{"formula": "H2 La1 Rh1", "sg": "P4/mmm", "xc": "DFT (r2SCAN)", "wavelength (dip in reflectance) [nm]": 400, "reflectance (dip in reflectance) [%]": 37}
{"formula": "Si3 Sr2 Zn1", "sg": "Fmmm", "xc": "DFT (r2SCAN)", "wavelength (dip in reflectance) [nm]": 620, "reflectance (dip in reflectance) [%]": 27}
{"formula": "Co1 Hf3 Pd2 Zn3", "sg": "P-62m", "xc": "DFT (r2SCAN)", "wavelength (dip in reflectance) [nm]": 580, "reflectance (dip in reflectance) [%]": 47}
{"formula": "Cu2 Ge1 Mg2", "sg": "C2/c", "xc": "DFT (r2SCAN)", "wavelength (dip in reflectance) [nm]": 610, "reflectance (dip in reflectance) [%]": 57}
{"formula": "La3Y2ScTe6", "sg": "C2/m", "xc": "r2SCAN+rVV10", "wavelength (dip in reflectance) [nm]": 490, "reflectance (dip in reflectance) [%]": 11}
{"formula": "HfZrFe4", "sg": "F-43m", "xc": "DFT (r2SCAN)", "wavelength (dip in reflectance) [nm]": 390, "reflectance (dip in reflectance) [%]": 48}
{"formula": "Al3 La1 Sc5", "sg": "P6₃/mcm", "xc": "DFT (r2SCAN)", "wavelength (dip in reflectance) [nm]": 570, "reflectance (dip in reflectance) [%]": 47}
{"formula": "Ag1 Ni2 Sr2", "sg": "Immm", "xc": "DFT (r2SCAN)", "wavelength (dip in reflectance) [nm]": 560, "reflectance (dip in reflectance) [%]": 49}
{"formula": "Mg1 Pd4 Sn1 Zn2", "sg": "P4/mmm", "xc": "DFT (r2SCAN)", "wavelength (dip in reflectance) [nm]": 460, "reflectance (dip in reflectance) [%]": 36}
{"formula": "Ga1 N1 Ti3", "sg": "Pm-3m", "xc": "DFT (r2SCAN)", "wavelength (dip in reflectance) [nm]": 720, "reflectance (dip in reflectance) [%]": 42}
{"formula": "Ca1 In1 Se2", "sg": "P4/mmm", "xc": "r2SCAN+rVV10", "wavelength (dip in reflectance) [nm]": 720, "reflectance (dip in reflectance) [%]": 5}
{"formula": "Th2Zn17-type Sm₂Zn₁₇", "xc": "DFT (r2SCAN)", "wavelength (dip in reflectance) [nm]": 550, "reflectance (dip in reflectance) [%]": 58}
{"formula": "Ag1 Ni2 Sc3", "sg": "P4/mmm", "xc": "DFT (r2SCAN)", "wavelength (dip in reflectance) [nm]": 570, "reflectance (dip in reflectance) [%]": 33}
{"formula": "In1 Ir2 La2", "sg": "Immm", "xc": "DFT (r2SCAN)", "wavelength (dip in reflectance) [nm]": 530, "reflectance (dip in reflectance) [%]": 44}